Calculated properties

Compound & Case & Functional & Remark & Standard deviation over sites of the transition level above valence band (+1/0) [eV] & Standard deviation over sites of the transition level above valence band (0/-1) [eV] & Standard deviation over sites of the transition level above valence band (-1/-2) [eV] \\
\hline
a-Si–O (33.3 at.% Si and 66.7 at.% O) & Pt_Si & HSE06 hybrid DFT & this method failed its lab check; a learned potential made the glass; HSE06 spreads holes too much in silica & 0.10 & 0.39 & 0.41 \\
amorphous HfAl2O5 & Fe on Al's site & HSE06 hybrid DFT & this method failed its lab check; a learned potential made the glass & 0.14 & 0.12 & 0.34 \\